Simulation summary

We ran r2SCAN on CaCF (space group C2/m, #12) and found that its B/G ratio is 3.30, its longitudinal speed of sound is 5.97 km s⁻¹, its shear sound velocity is 2.77 km s⁻¹, its Debye velocity is 3.12 km s⁻¹, its Debye temp. is 379 K and its minimum lattice thermal conductivity is 1.1 W/mK.